a tantalum disilicide/AlGaN$_{2}$(000$\bar{1}$) Schottky junction was studied in DFT (r2SCAN), where its γ$_{int}$ equals 1.64 J/m².
a RhSn$_{2}$/3C-SiC(110) Schottky junction was studied in DFT (r2SCAN), where its γ$_{int}$ equals 1.90 J/m².
Within DFT (r2SCAN), IrSi on Si(111), with segregated Y is found to have a γ$_{int}$ of 0.23 J/m².
a calcium/zinc telluride (110) Schottky junction was studied in DFT (r2SCAN), where its γ$_{int}$ equals -3.65 J/m².
Within DFT (r2SCAN), PtAl2 on 3C-SiC(110) is found to have a γ$_{int}$ of 1.69 J/m².
a cadmium/zinc sulfide (110) Schottky junction was studied in DFT (r2SCAN), where its γ$_{int}$ equals 0.11 J/m².
Au on AlGaSb2(110) was studied in DFT (r2SCAN), where its γ$_{int}$ equals 0.0783 J/m².
Within DFT (r2SCAN), InBi on GaN(0001) is found to have a γ$_{int}$ of 1.30 J/m².
Within DFT (r2SCAN), a hafnium diboride/indium phosphide (100) Schottky junction is found to have a γ$_{int}$ of 1.49 J/m².
Within DFT (r2SCAN), CuTe on ZnO(10-10) is found to have a γ$_{int}$ of 1.21 J/m².
Within DFT (r2SCAN), an antimony/germanium(111) Schottky junction is found to have a γ$_{int}$ of 0.35 J/m².
IrSi on Ge(110) was studied in DFT (r2SCAN), where its γ$_{int}$ equals 1.05 J/m².
an osmium/silicon(110) Schottky junction was studied in DFT (r2SCAN), where its γ$_{int}$ equals 1.08 J/m².
Within DFT (r2SCAN), a titanium monosilicide/boron arsenide (001) Schottky junction is found to have a γ$_{int}$ of 1.32 J/m².
an erbium arsenide/aluminum nitride (10$\bar{1}$0) Schottky junction was studied in DFT (r2SCAN), where its γ$_{int}$ equals 2.30 J/m².
a C$_{49}$-TiSi$_{2}$/silicon(111) Schottky junction, with Ir segregated at the interface was studied in DFT (r2SCAN), where its γ$_{int}$ equals 0.84 J/m².